Computed values

Calculations on CsRbO2 [C2/c] with r2SCAN yield a unit-cell volume of 391.4 Å³ and a number of atoms in the cell of 16.